PBE predicts that Cr3Mo [Fm-3m, #225] (remark: doubtful: it includes the strain energy of another functional's geometry) has a ΔH_mix from the Im-3m end members Cr and Mo of 56.98 meV/atom.